{"compound": "HfTaTiRuO8", "space_group": "P-1", "method": "SevenNet-0 (machine-learned potential)", "unit cell volume (12 atoms) [Å³]": 140.2}
{"compound": "AlCu₂Nb", "space_group": "P6₃/mmc", "method": "r2SCAN", "unit cell volume (Z = 2) [Å³]": 113.5}
{"compound": "Ca2CuO3", "space_group": "Immm", "method": "MS2", "unit cell volume [Å³]": 149.2, "number of atoms in the cell": 12, "volume per atom [Å³]": 12.43}
{"compound": "PdPTe", "space_group": "Cm", "method": "LDA", "unit cell volume (Z = 2) [Å³]": 115.2}
{"compound": "ordered In₀.₅Al₀.₅N", "space_group": "Pna2₁", "method": "PBEsol", "unit cell volume (16 atoms) [Å³]": 203.3}
{"compound": "Ni3FePt4", "space_group": "P4/mmm", "method": "PET-OMat-S (machine-learned potential)", "unit cell volume (Z = 1) [Å³]": 107.9}
{"compound": "TiCrAs2", "space_group": "P-3m1", "method": "PBEsol", "unit cell volume (Z = 1) [Å³]": 65.00, "volume per atom [Å³]": 16.25}
{"compound": "CoY₂Si₂", "space_group": "C2/m", "method": "r2SCAN", "unit cell volume (20 atoms) [Å³]": 378.0, "volume per atom [Å³]": 18.90}
{"compound": "MnNb₄", "space_group": "I4/m", "method": "PET-OMat-S (machine-learned potential)", "unit cell volume (Z = 2) [Å³]": 168.8}
{"compound": "TaVO₄", "space_group": "I4₁md", "method": "PBE+U", "unit cell volume (Z = 4) [Å³]": 276.7, "volume per atom [Å³]": 11.53}
{"compound": "CdZnSi2As4", "space_group": "I-42m", "method": "r2SCAN+rVV10", "unit cell volume (16 atoms) [Å³]": 359.2, "volume per atom [Å³]": 22.45}
{"compound": "ScZrRuCo", "space_group": "P4mm", "method": "HSE06", "unit cell volume [Å³]": 64.54, "number of atoms in the cell": 4, "volume per atom [Å³]": 16.13}